PET-MAD-S 1.6 (machine-learned potential) predicts that cubic calcium tantalum oxide Ca<sub>2</sub>Ta<sub>2</sub>O<sub>7</sub> [Fd-3m] has a unit cell volume of 1131 Å³, a number of formula units Z of 8 and a volume per atom of 12.85 Å³. DFT (PBEsol) gives cubic Nb-Ni compound NbNi<sub>2</sub> [Fd-3m] a unit cell volume of 300.9 Å³ and a number of atoms in the cell of 24. r²SCAN+D3(BJ) gives Bi4S4ICl3 [P3m1] a unit cell volume of 357.5 Å³, a number of formula units Z of 1 and a volume per atom of 29.80 Å³. rev-vdW-DF2 gives VMo2TaSe8 [P3m1] a volume of the conventional unit cell of 249.9 Å³, a number of atoms in the cell of 12 and a volume per atom of 20.83 Å³. r²SCAN+rVV10 gives monoclinic Sc<sub>2</sub>MgGeP<sub>4</sub> [Pc] a cell volume (80 atoms) of 1622 Å³ and a volume per atom of 20.28 Å³. B3LYP predicts that orthorhombic EuMnO<sub>3</sub> has a unit cell volume of 242.4 Å³, a number of formula units Z of 4 and a volume per atom of 12.12 Å³. r²SCAN+SOC gives CaTlSbBr6 [P312] a unit cell volume (Z = 1) of 335.0 Å³. r2SCAN meta-GGA predicts that tetragonal Nd<sub>5</sub>GeSe<sub>4</sub> [I4/m] has a volume of the conventional unit cell (20 atoms) of 541.4 Å³. LAK predicts that Cs<sub>2</sub>AgSbCl<sub>6</sub> double perovskite [Fm-3m] has a unit cell volume of 1257 Å³ and a number of formula units Z of 4. r²SCAN+rVV10 gives tetragonal scandium titanium nitride Sc<sub>4</sub>TiN<sub>4</sub> [I4/m] a unit cell volume of 220.0 Å³ and a number of formula units Z of 2. DFT-LDA gives MAX-phase V<sub>2</sub>CGe a unit-cell volume (8 atoms) of 90.14 Å³ and a volume per atom of 11.27 Å³. r2SCAN meta-GGA gives tetragonal Ti-Ru-Al compound TiRu<sub>2</sub>Al [P4/mmm] a unit cell volume of 55.50 Å³ and a number of formula units Z of 1. r2SCAN meta-GGA predicts that tetragonal Mn-Fe-Al compound MnFeAl<sub>2</sub> [I4/mmm] has a unit cell volume of 107.0 Å³ and a number of formula units Z of 2. r²SCAN+rVV10 gives trigonal potassium sodium barium oxide K<sub>2</sub>Na<sub>4</sub>Ba<sub>3</sub>O<sub>6</sub> [P-3m1] a unit cell volume of 271.4 Å³ and a number of formula units Z of 1. r²SCAN+rVV10 predicts that orthorhombic Sr-In-Bi compound Sr<sub>2</sub>In<sub>3</sub>Bi<sub>3</sub> [Pmmm] has a cell volume (8 atoms) of 240.4 Å³. DFT (PBEsol) predicts that Ti5Co4Cu [P4/mmm] has a conventional cell volume of 128.9 Å³ and a number of formula units Z of 1. vdW-DF-cx predicts that tetragonal Ba-La-Y compound BaLa<sub>4</sub>Y<sub>4</sub> [I4/mmm] has a volume of the conventional unit cell of 614.6 Å³ and a number of atoms in the cell of 18. DFT (PBEsol) gives WAgCoCu [F-43m] a unit cell volume (16 atoms) of 215.8 Å³. DFT (PBEsol) gives Sc2PdAl3 [R-3m] a conventional cell volume (hexagonal axes, 18 atoms) of 309.6 Å³ and a volume per atom of 17.20 Å³. DFT (PBEsol) gives rhombohedral Ru-Pt-Al compound Ru<sub>3</sub>PtAl<sub>4</sub> [R-3m] a unit cell volume (hexagonal axes, Z = 3) of 320.6 Å³. PET-OMat-S (machine-learned potential) predicts that GaAs [P63/mmc] has a cell volume (Z = 2) of 78.74 Å³. HSE06+D3 gives orthorhombic sodium palladium sulfide Na<sub>2</sub>PdS<sub>2</sub> [Cmc2<sub>1</sub>] a volume of the unit cell (Z = 4) of 371.2 Å³ and a volume per atom of 18.56 Å³. PET-OMat-S (machine-learned potential) gives trigonal Pt-Ni-Al compound PtNiAl<sub>3</sub> [P3m1] a unit cell volume of 75.48 Å³, a number of atoms in the cell of 5 and a volume per atom of 15.10 Å³. DFT (PBEsol) predicts that orthorhombic barium erbium nickel oxide BaEr<sub>2</sub>NiO<sub>5</sub> [Immm] has a volume of the conventional unit cell (Z = 2) of 234.7 Å³. r2SCAN meta-GGA gives BaSr2TaN3 [Amm2] a volume of the unit cell of 595.2 Å³ and a number of formula units Z of 4. PET-OMat-S (machine-learned potential) gives rhombohedral Al-Cu compound AlCu [R-3m] a cell volume V (hexagonal axes) of 81.68 Å³ and a number of atoms in the cell of 6. DFT (PBEsol) predicts that L12 LaPd<sub>3</sub> has a conventional cell volume of 71.54 Å³ and a number of atoms in the cell of 4. r²SCAN+U+rVV10 predicts that monoclinic potassium lithium iron chloride K<sub>2</sub>LiFeCl<sub>6</sub> [P2<sub>1</sub>/c] has a unit cell volume of 467.6 Å³, a number of formula units Z of 2 and a volume per atom of 23.38 Å³. DFT (PBEsol) predicts that half-Heusler HfNiSi has a cell volume (12 atoms) of 187.2 Å³ and a volume per atom of 15.60 Å³. DFT (PBEsol) gives monoclinic barium strontium gold oxide BaSr<sub>2</sub>Au<sub>3</sub>O<sub>6</sub> [C2/m] a unit cell volume of 490.4 Å³ and a number of atoms in the cell of 24. r2SCAN meta-GGA predicts that tetragonal Cr-Ag-Al compound CrAgAl<sub>2</sub> [P4/mmm] has a cell volume of 60.32 Å³, a number of formula units Z of 1 and a volume per atom of 15.08 Å³. PBE+D3 predicts that green phase BaGd<sub>2</sub>CuO<sub>5</sub> has a conventional cell volume of 506.9 Å³ and a number of formula units Z of 4.